First-principles data

- tetragonal Ag4Au4Sb (#139): r²SCAN heat of formation 0.0 eV/atom
- orthorhombic Li2PdSr (#63): LDA (remark: doubtful: it includes the strain energy of another functional's geometry) heat of formation -0.3 eV/atom
- tetragonal CoGaMg (#107): r²SCAN heat of formation -0.1 eV/atom
- orthorhombic CdMgTe2 (#31): r2SCAN+rVV10 heat of formation -0.8 eV/atom
- MoNi3 (Pmmn): r²SCAN (remark: doubtful: it includes the strain energy of another functional's geometry) heat of formation -0.1 eV/atom
- monoclinic FeO5SiTi (#9): r2SCAN+U heat of formation -2.8 eV/atom
- tetragonal Br10NRe2Tl3 (#139): r2SCAN+rVV10 heat of formation -0.6 eV/atom
- tetragonal STi3 (#82): r²SCAN heat of formation -0.9 eV/atom
- cubic FRb3Se (#221): PBEsol+D3 heat of formation -1.9 eV/atom
- monoclinic CO2Zr2 (#11): r2SCAN+rVV10 heat of formation -2.6 eV/atom
- tetragonal CaCu2Mg (#123): SCAN+rVV10 (remark: doubtful: it includes the strain energy of another functional's geometry) heat of formation -0.1 eV/atom
- NaMgAs (P-6m2): r²SCAN heat of formation -0.6 eV/atom
- hexagonal Se3Ta2Te (#187): r2SCAN+rVV10 heat of formation -0.8 eV/atom
- TmCoB (P4/nmm): r²SCAN heat of formation -0.5 eV/atom
- cubic Al4ErNb (#216): PBEsol heat of formation -0.4 eV/atom
- K2CuFe(CN)6 (C2/m): r²SCAN heat of formation -0.1 eV/atom
- monoclinic C18H12CoN2S2 (#14): r2SCAN+rVV10 heat of formation 0.0 eV/atom
- orthorhombic As4MoNb2Ta (#25): SCAN (remark: doubtful: it includes the strain energy of another functional's geometry) heat of formation -0.6 eV/atom
- tetragonal C4HfSi3 (#115): r²SCAN heat of formation -0.2 eV/atom
- Ca6Cu22Ga (Fm-3m): r²SCAN heat of formation -0.1 eV/atom
- monoclinic SiTe4Tl2 (#14): r2SCAN+rVV10 heat of formation -0.2 eV/atom
- Nb2Mn3Ru (C2/m): r²SCAN heat of formation -0.1 eV/atom
- orthorhombic AlBaLa3MgO8 (#26): HSE06 heat of formation -3.2 eV/atom
- monoclinic Ag2Au2CsP2Rb (#5): AM05 heat of formation -0.3 eV/atom